Sc4TiN4P [Cm] was studied in DFT (PBEsol), where its unit cell volume (Z = 2) equals 242.5 Å³.

H3CdSCl3 [Pm] was studied in r2SCAN+D3(BJ), where its volume of the unit cell equals 142.1 Å³ and its number of formula units Z equals 1.

Rb3TlSi2Se6 [P1] was studied in r2SCAN meta-GGA, where its volume of the unit cell equals 397.8 Å³ and its number of formula units Z equals 1.

Within rev-vdW-DF2, NbSn2S4Se2 [P3m1] is found to have a conventional cell volume (9 atoms) of 206.7 Å³.

Within HISS, NbIr2 [C2/m] is found to have a volume of the conventional unit cell of 180.1 Å³, a number of atoms in the cell of 12 and a volume per atom of 15.01 Å³.

Hf2PtSi3 [Fmmm] was studied in PET-OMat-S (machine-learned potential), where its volume of the unit cell (Z = 8) equals 805.2 Å³.

HfNi3 [Pm-3m] was studied in optB88-vdW, where its volume of the unit cell equals 51.56 Å³ and its number of formula units Z equals 1.

GaBNAs [Cmm2] was studied in rVV10, where its volume of the conventional unit cell (Z = 2) equals 145.2 Å³ and its volume per atom equals 18.15 Å³.

Within r2SCAN meta-GGA, ordered Hf0.25Ti0.75Ni [Pm] is found to have a volume of the conventional unit cell (8 atoms) of 113.3 Å³.

Within DFT-LDA, TaNb3C4 [Pm-3m] is found to have a volume of the unit cell of 86.01 Å³ and a number of formula units Z of 1.

Cs2NaTa3O9 [P-3m1] was studied in MACE-MPA-0 (machine-learned potential), where its unit cell volume (Z = 1) equals 206.0 Å³.

Within DFT (PBEsol), HfZrTi2O8 [I-4m2] is found to have a unit cell volume (24 atoms) of 290.1 Å³ and a volume per atom of 12.09 Å³.

La3RhSi3 [C2/m] was studied in r2SCAN meta-GGA, where its unit cell volume (28 atoms) equals 667.2 Å³.

Sc5Cu4Al [P4/mmm] was studied in SG4, where its unit-cell volume equals 171.8 Å³ and its number of atoms in the cell equals 10.

Within r2SCAN+rVV10, C13H17BrN2O [P21] is found to have a volume of the unit cell of 635.1 Å³ and a number of atoms in the cell of 68.

Within r2SCAN meta-GGA, BaLa2NiS2 [P-3m1] is found to have a volume of the unit cell (Z = 1) of 167.6 Å³ and a volume per atom of 27.94 Å³.

Pd6Ge2Si [P-6] was studied in MACE-MPA-0 (machine-learned potential), where its unit cell volume equals 136.8 Å³ and its number of atoms in the cell equals 9.

Within HSE06 hybrid DFT, In2AlBAs4 [I-4] is found to have a volume of the conventional unit cell of 359.7 Å³ and a number of atoms in the cell of 16.

Within RPBE, Zr4IrCu3 [P4/mmm] is found to have a unit cell volume of 143.7 Å³ and a number of formula units Z of 1.

NbPt3 [I4/mmm] was studied in r2SCAN meta-GGA, where its unit cell volume equals 125.1 Å³, its number of atoms in the cell equals 8 and its volume per atom equals 15.64 Å³.

ZnGaSbTe [Pmn2_1] was studied in r2SCAN+rVV10, where its volume of the unit cell (Z = 2) equals 226.6 Å³.

Mg2SnGeO6 [R3] was studied in DFT (PBE), where its volume of the conventional unit cell (hexagonal axes) equals 332.6 Å³, its number of atoms in the cell equals 30 and its volume per atom equals 11.09 Å³.

Ba2IrPdZn6 [Fm-3m] was studied in r2SCAN meta-GGA, where its cell volume (40 atoms) equals 928.8 Å³ and its volume per atom equals 23.22 Å³.

Within r2SCAN meta-GGA, Ti2Au2C [R-3m] is found to have a unit-cell volume (hexagonal axes) of 220.4 Å³, a number of atoms in the cell of 15 and a volume per atom of 14.69 Å³.